Within r²SCAN+rVV10 with HSE06 band edges, F on O's site in C4H4BrN2NaO3 in C2/c (site 8f at 0.15 0.36 0.86, in equilibrium with the phases into which the crystal would decompose) is found to have a formation energy at the VBM for charge state +1 of 0.64 eV, a formation energy at the VBM for charge state 0 of 2.48 eV and a formation energy at the VBM for charge state -1 of 4.50 eV.
Zr3SSe5 in P3m1 (at 2 GPa) was studied in GFN1-xTB (tight binding) (remark: doubtful: it relaxed to a cell whose proportions differ from the given one's by over 8%), where its lowest zone-center optical phonon frequency (negative if imaginary) equals 22.96 cm⁻¹.
YAuSi in Pmmm was studied in DFT-r2SCAN, where its ⟨ε$_2$^inter⟩ (800–2500 nm) equals 17.
ZnCoGe$_2$O$_6$ in P$\bar{1}$ was studied in r²SCAN+U, where its unsigned quadrupole coupling constant (QCC) of Co equals 101 MHz and its highest Co NQR frequency equals 21.0 MHz.